Simulation summary

CaMg$_2$Sb$_2$ [P$\bar{3}$m1]
functional: a thermal average over PBEsol's bands (fitted to HSE06's, with spin-orbit coupling)
hole conductivity effective mass (HSE06 bands): 0.313 mₑ